Simulation summary

With r2SCAN, we obtain for rhombohedral calcium lanthanum bismuth oxide CaLa2BiO6 [R3, no. 146] an elastic stiffness constant C11 of 194 GPa, an elastic stiffness constant C12 of 104 GPa, an elastic stiffness constant C13 of 61.3 GPa, an elastic stiffness constant C33 of 97.3 GPa, an elastic stiffness constant C44 of 43.2 GPa and an elastic stiffness constant C14 of -0.6 GPa.

Calculations on monoclinic CdSnGe2O6 [C2/c, no. 15] with r2SCAN (remark: doubtful: it includes the strain energy of another functional's geometry) yield a formation energy from the elements of -1.57 eV per atom.

Calculations on triclinic V4O5F7 [P1, no. 1] with r2SCAN+U yield an n-type DOS effective mass of 6.6 m₀, a NC (300 K) of 4.3e+20 cm^-3, a ΔE to next CB (same spin) of 0.37 eV, a hole effective mass mh* of 6.9 m₀, a m*_DOS,h of 10 m₀ and a VB effective density of states at 300 K of 8.4e+20 cm^-3.

Calculations on orthorhombic Ba2SrO2Br2 [Pbam, no. 55] with a learned potential, on a structure that the potential relaxed and DFT didn't yield an equilibrium volume V0 from ML force field relaxation only (no DFT relaxation) of 27.19 A^3/atom, a ΔEf with both energy and relaxation from an ML potential instead of DFT of -2.664 eV per atom and a MLP-predicted formation energy with respect to competing phases for a structure relaxed by the MLP only, without DFT of 195 meV/atom.

Calculations on the (001) surface of CaTiF6 [Fm-3m] (16.5 Å film) with LDA yield an E_vac − E_CBM of 4.69 eV.

With HSE06+SOC, we obtain for positive charge carriers (holes) in hardystonite (Ca2ZnSi2O7) a thermopower S with 1e+18 carriers/cm³ at 900 K of 792 μV K⁻¹, a thermopower S with 1e+19 carriers/cm³ at 900 K of 593 μV K⁻¹, a thermopower S with 1e+20 carriers/cm³ at 900 K of 395 μV K⁻¹ and a thermopower S with 1e+21 carriers/cm³ at 900 K of 201 μV K⁻¹.

With r2SCAN+rVV10 with HSE06 band edges, we obtain for interstitial Cd in CdS [P63mc] (in the growth that favours it most) (remark: further charges may be stable) a formation energy (EF = Eg/2) of 0.80 eV.

Calculations on Cs2H4AsP [Imm2] with LDA yield a directionally averaged hole effective mass (harmonic mean) of 0.569 m₀, a polycrystalline shear modulus in the Voigt-Reuss-Hill approximation of 11.79 GPa, a Young's modulus E in the Hill approximation of 29.16 GPa, a maximum zone-centre vibrational frequency of the computational cell of 2263 cm-1, a ΔE_mix vs. Amm2 CsH2As and Amm2 CsH2P of 1.136 meV/atom and a Poisson's ratio (Hill) of 0.237.